{"formula": "Ag2ZnGaS4", "sg": "I-4", "xc": "DFT (r2SCAN)", "unit cell volume (16 atoms) [Å³]": 340.5}
{"formula": "tetragonal BiIn₂Ag₂", "sg": "P4/mbm", "xc": "DFT (r2SCAN)", "cell volume V [Å³]": 234.1, "number of atoms in the cell": 10}
{"formula": "orthorhombic Mo₇Ta", "sg": "Pmmm", "xc": "DFT (r2SCAN)", "cell volume V [Å³]": 127.3, "number of formula units Z": 1}
{"formula": "orthorhombic Cd₄S₃Te", "sg": "Cmmm", "xc": "DFT (PBEsol)", "volume of the unit cell (16 atoms) [Å³]": 345.3, "volume per atom [Å³]": 21.58}